Au4Ag (C2/m) | EAM (force field) | volume of the unit cell (Z = 2) 168.7 Å³ | volume per atom 16.87 Å³
LiLa2VO6 (P21/c) | r2SCAN meta-GGA | conventional cell volume (20 atoms) 233.8 Å³
Ba3Si2As4 (C2/c) | r²SCAN+rVV10 | unit cell volume (36 atoms) 1088 Å³ | volume per atom 30.21 Å³
NbWO4 (Cmmm) | PET-OMAD-S (machine-learned potential) | unit-cell volume 135.9 Å³ | number of atoms in the cell 12
Zn2BeO3 (Cc, monoclinic) | r²SCAN+rVV10 | cell volume V (24 atoms) 234.2 Å³ | volume per atom 9.760 Å³
Na2Pt (P6_3/mmc, hexagonal) | DFT-LDA | unit cell volume 115.5 Å³ | number of formula units Z 2
Hf3Ti2CN4 (R3m, rhombohedral) | DFT (PBE) | cell volume V (hexagonal axes) 332.8 Å³ | number of formula units Z 3
InGaTe3 (P63/mmc) | r2SCAN meta-GGA | unit cell volume (Z = 2) 322.6 Å³
ZnFeAl2Te6 (P1) | r²SCAN+rVV10 | unit-cell volume (Z = 8) 2276 Å³
HfNb3S6 (R-3) | MACE-MPA-0 (machine-learned potential) | cell volume (hexagonal axes) 1291 Å³ | number of formula units Z 6
Co4NiPtAl6 (C2/m, monoclinic) | r²SCAN+rVV10 | volume of the conventional unit cell 287.4 Å³ | number of formula units Z 2 | volume per atom 11.97 Å³
Sc2ZrAl6 (P6/mmm, hexagonal) | r2SCAN meta-GGA | unit-cell volume (9 atoms) 162.9 Å³ | volume per atom 18.10 Å³
Y2HfO5 (Cmcm, orthorhombic) | DFT (PBEsol) | unit cell volume (32 atoms) 487.9 Å³
Ti2Mo4ZnSnC4 (P-6m2, hexagonal) | r2SCAN meta-GGA | unit cell volume 150.1 Å³ | number of atoms in the cell 12 | volume per atom 12.51 Å³
TiZrCGe (P-6m2, hexagonal) | TM | conventional cell volume (8 atoms) 117.5 Å³ | volume per atom 14.69 Å³
Sn3Ge3C2 (R3m, rhombohedral) | r2SCAN meta-GGA | cell volume (hexagonal axes, 24 atoms) 466.5 Å³
CdInPSe (R3m, rhombohedral) | DFT-LDA | unit-cell volume (hexagonal axes, 12 atoms) 309.5 Å³
Ni6CuAgAl4 (I4/mmm) | BEEF-vdW | volume of the unit cell 300.5 Å³ | number of atoms in the cell 24
YBiO3 (P4/nmm, tetragonal) | r²SCAN+rVV10 | cell volume V (Z = 2) 154.8 Å³
Pb3SSe2 (Immm, orthorhombic) | DFT (PBEsol) | unit-cell volume (12 atoms) 330.1 Å³ | volume per atom 27.51 Å³
CaCoPH (R-3m, rhombohedral) | SevenNet-l3i5 (machine-learned potential) | unit cell volume (hexagonal axes, Z = 6) 357.1 Å³ | volume per atom 14.88 Å³
Cs2GeSe3 (Cmce, orthorhombic) | r²SCAN+rVV10 | unit-cell volume 2040 Å³ | number of formula units Z 8
CaPt3P2F2 (C2/m, monoclinic) | r2SCAN meta-GGA | unit-cell volume 1021 Å³ | number of formula units Z 8
K5O2Cl (I4/mcm, tetragonal) | r2SCAN meta-GGA | cell volume V 760.0 Å³ | number of atoms in the cell 32 | volume per atom 23.75 Å³
Cd2Sn5S7 (R3m, rhombohedral) | DFT (PBEsol) | cell volume V (hexagonal axes) 1233 Å³ | number of atoms in the cell 42
Al2NAs (P3m1) | MACE-MPA-0 (machine-learned potential) | volume of the conventional unit cell 64.00 Å³ | number of atoms in the cell 4
V3Fe2Pt (P3m1, trigonal) | r2SCAN meta-GGA (remark: doubtful) | conventional cell volume 80.85 Å³ | number of atoms in the cell 6 | volume per atom 13.48 Å³
BaMg2AgZn (I4mm, tetragonal) | optPBE-vdW | cell volume 267.7 Å³ | number of atoms in the cell 10
tiemannite (mercury(II) selenide) | Stillinger-Weber (force field) | cell volume (Z = 4) 225.2 Å³
GaAl2AsN2 (P3m1) | r2SCAN meta-GGA | unit cell volume 173.5 Å³ | number of atoms in the cell 12
Cu2Te3 (R-3m, rhombohedral) | DFT-LDA | cell volume (hexagonal axes, 15 atoms) 324.9 Å³
3C-germanium carbide | DFT (PBE) | unit cell volume 97.66 Å³ | number of atoms in the cell 8 | volume per atom 12.21 Å³